{"compound": "C16H16N2O", "space_group": "#4", "method": "r²SCAN+rVV10", "energy above hull [meV/atom]": 159, "cohesive energy [eV/atom]": 5.04, "density [g/cm³]": 1.30}
{"compound": "Rb3CoRh2Se6", "space_group": "#12", "method": "r2SCAN", "energy above hull [meV/atom]": 47, "cohesive energy [eV/atom]": 3.53, "density [g/cm³]": 5.85}
{"compound": "SrMgCoF6", "space_group": "#163", "method": "r²SCAN+U", "energy above hull [meV/atom]": 25, "density [g/cm³]": 3.76}
{"compound": "Cs2NpO2Cl4", "space_group": "C2/m", "method": "r²SCAN+rVV10", "energy above hull [meV/atom]": 0.0, "cohesive energy [eV/atom]": 4.42, "density [g/cm³]": 4.45, "formation energy with spin-orbit coupling [eV/atom]": -2.500, "experiment": "formation enthalpy -2.3678 eV/atom (298.15 K)"}
{"compound": "Cs2KMoBr6", "space_group": "#225", "method": "r²SCAN+U+rVV10", "energy above hull [meV/atom]": 15, "density [g/cm³]": 4.04}
{"compound": "ordered HfSe1.5S0.5", "space_group": "#31", "method": "r²SCAN+rVV10", "energy above hull [meV/atom]": 6, "cohesive energy [eV/atom]": 5.70, "density [g/cm³]": 6.96, "formation energy with spin-orbit coupling [eV/atom]": -1.602}
{"compound": "SrAl2As2", "space_group": "#10", "method": "r2SCAN", "energy above hull [meV/atom]": 41, "cohesive energy [eV/atom]": 3.77, "density [g/cm³]": 3.92}
{"compound": "Na3Sc3UTe8", "space_group": "R-3m", "method": "r²SCAN+rVV10", "energy above hull [meV/atom]": 31, "cohesive energy [eV/atom]": 4.11, "density [g/cm³]": 5.30}
{"compound": "BaMnP2O7", "space_group": "#14", "method": "r²SCAN+U", "energy above hull [meV/atom]": 0.0, "density [g/cm³]": 3.92}
{"compound": "La2Mo2O9", "space_group": "#1", "method": "r2SCAN", "energy above hull [meV/atom]": 22, "cohesive energy [eV/atom]": 6.31, "density [g/cm³]": 5.44}
{"compound": "SrCo2V2O8", "space_group": "I41cd", "method": "r²SCAN+U", "energy above hull [meV/atom]": 0.0, "density [g/cm³]": 4.55}
{"compound": "Ca4MnF10", "space_group": "#166", "method": "r²SCAN+U", "energy above hull [meV/atom]": 11, "density [g/cm³]": 3.44}
{"compound": "La2TcO5", "space_group": "I4/m", "method": "r2SCAN", "energy above hull [meV/atom]": 0.0, "cohesive energy [eV/atom]": 6.55, "density [g/cm³]": 6.34}
{"compound": "EuInI3", "space_group": "Cmcm", "method": "r²SCAN+rVV10", "energy above hull [meV/atom]": 20, "cohesive energy [eV/atom]": 3.18, "density [g/cm³]": 5.25, "formation energy with spin-orbit coupling [eV/atom]": -1.281}
{"compound": "GdSeAt", "space_group": "Pmmn", "method": "r²SCAN+rVV10", "energy above hull [meV/atom]": 7, "density [g/cm³]": 6.57, "formation energy with spin-orbit coupling [eV/atom]": -1.716}
{"compound": "HfH2Te", "space_group": "#160", "method": "r2SCAN", "energy above hull [meV/atom]": 0.0, "cohesive energy [eV/atom]": 3.92, "density [g/cm³]": 9.25, "formation energy with spin-orbit coupling [eV/atom]": -0.587}
{"compound": "LiBaAsF6", "space_group": "#149", "method": "r2SCAN", "energy above hull [meV/atom]": 132, "cohesive energy [eV/atom]": 4.29, "density [g/cm³]": 3.91}
{"compound": "NiS6F2", "space_group": "#12", "method": "r²SCAN+rVV10", "energy above hull [meV/atom]": 211, "cohesive energy [eV/atom]": 3.34, "density [g/cm³]": 2.86}
{"compound": "SrZnMnF6", "space_group": "#149", "method": "r²SCAN+U", "energy above hull [meV/atom]": 27, "density [g/cm³]": 4.04}
{"compound": "AuRhF6", "space_group": "R-3", "method": "r2SCAN", "energy above hull [meV/atom]": 51, "cohesive energy [eV/atom]": 3.20, "density [g/cm³]": 6.61, "formation energy with spin-orbit coupling [eV/atom]": -1.441}
{"compound": "C4H5N3I2", "space_group": "P-1", "method": "r²SCAN+rVV10", "energy above hull [meV/atom]": 389, "cohesive energy [eV/atom]": 4.16, "density [g/cm³]": 2.99, "formation energy with spin-orbit coupling [eV/atom]": 0.116}
{"compound": "Tl2AgMnCl5", "space_group": "#36", "method": "r²SCAN+U+rVV10", "energy above hull [meV/atom]": 32, "density [g/cm³]": 5.42, "formation energy with spin-orbit coupling [eV/atom]": -1.147}
{"compound": "InNbTeO5(TeO3)", "space_group": "#29", "method": "r2SCAN", "energy above hull [meV/atom]": 0.0, "cohesive energy [eV/atom]": 4.80, "density [g/cm³]": 6.10, "formation energy with spin-orbit coupling [eV/atom]": -1.780}
{"compound": "elpasolite Rb2NaCrF6", "method": "r²SCAN+U", "energy above hull [meV/atom]": 0.0, "density [g/cm³]": 4.04}